Computed values

formula, theory, remark, result
a-Sn0.62Al0.38O1.81, r2SCAN+rVV10, a learned potential made the glass, site-averaged Al Born charge 2.96 e; site-averaged O Born charge -2.01 e; site-averaged Sn Born charge 4.08 e
amorphous Sn58Ga22Al20 oxide, r2SCAN+rVV10, a learned potential made the glass, site-averaged Al Born charge 2.98 e; site-averaged Ga Born charge 3.08 e; site-averaged O Born charge -2.03 e; site-averaged Sn Born charge 4.04 e
a-As35In17Se48, r2SCAN+rVV10, a learned potential made the glass, site-averaged As Born charge 0.85 e; site-averaged In Born charge 3.25 e; site-averaged Se Born charge -1.76 e
a-Ge6Sb40Te54, r2SCAN+rVV10, a learned potential made the glass, site-averaged Ge Born charge 2.18 e; site-averaged Sb Born charge 2.57 e; site-averaged Te Born charge -2.14 e
amorphous Ti48Zr29Si23 oxide, r2SCAN+rVV10, a learned potential made the glass, site-averaged O Born charge -2.32 e; site-averaged Si Born charge 3.80 e; site-averaged Ti Born charge 4.71 e; site-averaged Zr Born charge 5.24 e
a-Ti0.58Hf0.37Ge0.05O2, r2SCAN+rVV10, a learned potential made the glass, site-averaged Ge Born charge 4.04 e; site-averaged Hf Born charge 5.27 e; site-averaged O Born charge -2.52 e; site-averaged Ti Born charge 4.99 e
a-Sn0.68In0.32O1.84, r2SCAN+rVV10, a learned potential made the glass, site-averaged In Born charge 3.39 e; site-averaged O Born charge -2.10 e; site-averaged Sn Born charge 4.09 e
amorphous Zr60Ta40 oxide, r2SCAN+rVV10, a learned potential made the glass, site-averaged O Born charge -2.54 e; site-averaged Ta Born charge 6.00 e; site-averaged Zr Born charge 5.32 e
a-Hf0.37La0.31Al0.25Si0.07O1.72, r2SCAN+rVV10, a learned potential made the glass, site-averaged Al Born charge 2.83 e; site-averaged Hf Born charge 4.70 e; site-averaged La Born charge 4.12 e; site-averaged O Born charge -2.30 e; site-averaged Si Born charge 3.32 e
amorphous Si75Al25 oxynitride with 51% N, r2SCAN+rVV10, a learned potential made the glass, site-averaged Al Born charge 2.76 e; site-averaged N Born charge -2.23 e; site-averaged O Born charge -1.91 e; site-averaged Si Born charge 3.22 e
amorphous Sb25Ge10Se55S10, r2SCAN+rVV10, a learned potential made the glass, site-averaged Ge Born charge 2.66 e; site-averaged S Born charge -1.90 e; site-averaged Sb Born charge 3.06 e; site-averaged Se Born charge -1.52 e
a-H0.48Si0.3N0.22 (2.353 g/cm3), r2SCAN+rVV10, a learned potential made the glass; the glass is under strong stress, site-averaged H Born charge -0.48 e; site-averaged N Born charge -2.55 e; site-averaged Si Born charge 2.63 e
a-As0.25S0.75, r2SCAN+rVV10, a learned potential made the glass, site-averaged As Born charge 1.70 e; site-averaged S Born charge -0.57 e
a-Si0.67La0.28Al0.05OxNy (N/(N+O) = 0.19), r2SCAN+rVV10, a learned potential made the glass, site-averaged Al Born charge 2.76 e; site-averaged La Born charge 3.95 e; site-averaged N Born charge -2.30 e; site-averaged O Born charge -1.95 e; site-averaged Si Born charge 3.19 e
a-As7S73Te20, r2SCAN+rVV10, a learned potential made the glass, site-averaged As Born charge 1.89 e; site-averaged S Born charge -0.56 e; site-averaged Te Born charge 1.36 e
a-Ta0.43Zr0.35La0.22O2.105, r2SCAN+rVV10, a learned potential made the glass, site-averaged La Born charge 4.41 e; site-averaged O Born charge -2.52 e; site-averaged Ta Born charge 5.78 e; site-averaged Zr Born charge 5.24 e
a-Si0.62Ca0.38OxNy (N/(N+O) = 0.22), r2SCAN+rVV10, a learned potential made the glass, site-averaged Ca Born charge 2.36 e; site-averaged N Born charge -2.13 e; site-averaged O Born charge -1.85 e; site-averaged Si Born charge 3.06 e
a-Zr0.67Lu0.33OxNy (N/(N+O) = 0.5), r2SCAN+rVV10, a learned potential made the glass, site-averaged Lu Born charge 3.67 e; site-averaged N Born charge -3.31 e; site-averaged O Born charge -2.71 e; site-averaged Zr Born charge 4.77 e
a-Si0.82Mg0.18OxNy (N/(N+O) = 0.15), r2SCAN+rVV10, a learned potential made the glass; the cells have voids, site-averaged Mg Born charge 2.02 e; site-averaged N Born charge -2.00 e; site-averaged O Born charge -1.70 e; site-averaged Si Born charge 3.15 e
a-Al0.55Y0.4Zr0.05O1.525, r2SCAN+rVV10, a learned potential made the glass, site-averaged Al Born charge 2.75 e; site-averaged O Born charge -2.10 e; site-averaged Y Born charge 3.65 e; site-averaged Zr Born charge 4.67 e
a-As14Ge22Se53Te11, r2SCAN+rVV10, a learned potential made the glass, site-averaged As Born charge 1.41 e; site-averaged Ge Born charge 2.37 e; site-averaged Se Born charge -1.29 e; site-averaged Te Born charge -0.43 e
a-Si0.61B0.39OxNy (N/(N+O) = 0.32), r2SCAN+rVV10, a learned potential made the glass, site-averaged B Born charge 2.09 e; site-averaged N Born charge -1.96 e; site-averaged O Born charge -1.71 e; site-averaged Si Born charge 3.24 e
a-Ge5Sb6Se76Sn13, r2SCAN+rVV10, a learned potential made the glass, site-averaged Ge Born charge 2.54 e; site-averaged Sb Born charge 2.74 e; site-averaged Se Born charge -0.91 e; site-averaged Sn Born charge 3.10 e
a-In0.61Ga0.26Sn0.13O1.565, r2SCAN+rVV10, a learned potential made the glass, site-averaged Ga Born charge 3.00 e; site-averaged In Born charge 3.28 e; site-averaged O Born charge -2.11 e; site-averaged Sn Born charge 4.05 e
a-Si0.5Te0.5, r2SCAN+rVV10, a learned potential made the glass, site-averaged Si Born charge 1.02 e; site-averaged Te Born charge -1.02 e
a-Ge16In12Se72, r2SCAN+rVV10, a learned potential made the glass, site-averaged Ge Born charge 2.46 e; site-averaged In Born charge 2.92 e; site-averaged Se Born charge -1.03 e
a-Ge5Se85Te10, r2SCAN+rVV10, a learned potential made the glass, site-averaged Ge Born charge 2.42 e; site-averaged Se Born charge -0.24 e; site-averaged Te Born charge 0.81 e
a-Sc0.5Y0.5O1.5, r2SCAN+rVV10, a learned potential made the glass, site-averaged O Born charge -2.45 e; site-averaged Sc Born charge 3.59 e; site-averaged Y Born charge 3.75 e
a-Ge40Se23Te37, r2SCAN+rVV10, a learned potential made the glass, site-averaged Ge Born charge 2.18 e; site-averaged Se Born charge -1.78 e; site-averaged Te Born charge -1.26 e
amorphous Si80Mg20 oxynitride with 80% N, r2SCAN+rVV10, a learned potential made the glass, site-averaged Mg Born charge 2.11 e; site-averaged N Born charge -2.40 e; site-averaged O Born charge -2.03 e; site-averaged Si Born charge 3.21 e
a-Ge14S16Se50Si20, r2SCAN+rVV10, a learned potential made the glass, site-averaged Ge Born charge 2.26 e; site-averaged S Born charge -1.40 e; site-averaged Se Born charge -1.10 e; site-averaged Si Born charge 2.30 e
a-Si0.59P0.27Al0.14O2.065, r2SCAN+rVV10, a learned potential made the glass, site-averaged Al Born charge 2.73 e; site-averaged O Born charge -1.57 e; site-averaged P Born charge 3.49 e; site-averaged Si Born charge 3.25 e